Computed values

With DFT-HSE06, we obtain for MoCoSi (space group Pnma) a unit cell volume of 146.2 Å³ and a number of formula units Z of 4.